orthorhombic HfRh6Al5 (No. 65)
functional: r2SCAN
stiffness coefficient c11: 325 GPa
stiffness coefficient c12: 122 GPa
stiffness coefficient c13: 190 GPa
stiffness coefficient c22: 326 GPa
stiffness coefficient c23: 188 GPa
stiffness coefficient c33: 230 GPa

orthorhombic Ag4SbS4 (No. 63)
functional: r2SCAN
mean imaginary dielectric constant ε₂ due to interband transitions at wavelengths of 800 to 2500 nm: 3.3

orthorhombic silicon monoselenide (No. 62)
functional: r2SCAN+rVV10
volume: 21.6 A^3/atom

tetragonal MgHf4In5 (No. 123)
functional: r2SCAN
nearest-neighbour Hf–In distance: 3.10 Å
shortest Hf–Hf bond length: 3.11 Å
shortest In–In bond length: 3.11 Å
shortest Mg–Mg bond length: 3.11 Å

orthorhombic Cu3NbTe2S2 (No. 35)
functional: r2SCAN
Vzz at the Nb nucleus: 2.11 ×10²¹ V/m²
quadrupole asymmetry parameter for niobium: 0.35
abs(CQ) for Nb: 16.3 MHz
highest Nb NQR frequency: 2.69 MHz
Vzz at the Te nucleus: -8.58 ×10²¹ V/m²
quadrupole asymmetry parameter for tellurium: 0.31

orthorhombic Zr3AlS (No. 63), neutral S on the Al site, 30-atom simulation cell, with respect to the elemental phases
functional: r2SCAN+SOC
defect formation energy: -1.67 eV

monoclinic K2CdSeS (No. 11)
functional: r2SCAN+rVV10
hole effective mass along b: 0.80 m_e
m*h (2° off [101]): 10 m_e
m*h (12° off [10−1]): 36 m_e

RuRh2Al3 (P4/mmm)
functional: r2SCAN
interband imaginary permittivity ε″ at 0.5 eV: 50
interband imaginary permittivity ε″ at 0.75 eV: 22
interband imaginary permittivity ε″ at 1 eV: 20
interband imaginary permittivity ε″ at 1.25 eV: 20
interband imaginary permittivity ε″ at 1.5 eV: 16
interband imaginary permittivity ε″ at 2 eV: 13

hexagonal CaHg2 (No. 191)
functional: r2SCAN
square root of the mean-square Fermi velocity: 0.80 ×10⁶ m/s
electron–phonon coupling-weighted log-average phonon energy ħω_log: 5.9 meV
λ-weighted rms phonon frequency √⟨ω²⟩: 9.1 meV
electron-phonon coupling constant λ times mean square phonon energy: 40 meV²
energy below which phonons contribute 50% of the EPC constant λ: 4.7 meV
ħω_max: 25 meV

BaPr2ZnS5 (I4/mcm), at 300 K
functional: r2SCAN
third- to second-order force ratio F3/F2 in percent at classical thermal displacements: 18
Γ_4ph as a percentage of Γ_total for heat-carrying phonons: 10
percentage contribution of tunneling to thermal conductivity: 19

monoclinic germanium dioxide (No. 5)
functional: r2SCAN
remark: signs depend on the cell's orientation
63 component of the linear electro-optic tensor r: 0.38 pm/V
52 component of the linear electro-optic tensor r: 0.20 pm/V

cubic rhenium dinitride (No. 227)
functional: r2SCAN
ρ: 4.81 g/cm^3
E_hull (compound itself excluded from the hull): 156 meV atom⁻¹
cohesive energy of the solid: 5.60 eV per atom
electronic density of states at the Fermi level N(EF): 0.38 per eV per atom